WHgO$_{4}$ (I4$_{1}$/amd) was studied in r²SCAN, where its cell volume (Z = 4) equals 361.4 Å³.
Within PET-MAD-S 1.6 (machine-learned potential), Y$_{2}$N (R-3m) is found to have a conventional cell volume (hexagonal axes) of 388.5 Å³ and a number of atoms in the cell of 18.
Within PBEsol, MoSi$_{2}$C$_{3}$ (P3m1) is found to have a cell volume V of 66.47 Å³ and a number of formula units Z of 1.
alpha-cristobalite GeO2 (P41212) was studied in HSE06, where its volume of the unit cell (Z = 4) equals 187.4 Å³ and its volume per atom equals 15.62 Å³.
AlIn$_{2}$As$_{3}$ (P3m1) was studied in PBE, where its unit cell volume (6 atoms) equals 165.7 Å³.
NiRbCsI$_{5}$ (Imm2) was studied in r²SCAN, where its cell volume V (Z = 2) equals 716.6 Å³.
AlHf$_{3}$ (I4/mmm) was studied in r²SCAN, where its volume of the conventional unit cell (Z = 2) equals 163.3 Å³ and its volume per atom equals 20.41 Å³.
PbRh$_{2}$Y (Fm-3m) was studied in r²SCAN, where its unit cell volume (Z = 4) equals 300.5 Å³ and its volume per atom equals 18.78 Å³.
Within SCAN, PdTeSe (P3m1) is found to have a unit cell volume (3 atoms) of 65.43 Å³ and a volume per atom of 21.81 Å³.
AgBSe2 (I-42d) was studied in PBEsol, where its volume of the conventional unit cell (16 atoms) equals 297.5 Å³.
Within r²SCAN, TiMo2GaC2 (P63/mmc) is found to have a volume of the unit cell (12 atoms) of 144.4 Å³ and a volume per atom of 12.03 Å³.
Within HSE06, HfBaNa$_{2}$Si$_{2}$O$_{8}$ (P-3) is found to have a cell volume V (Z = 1) of 182.7 Å³.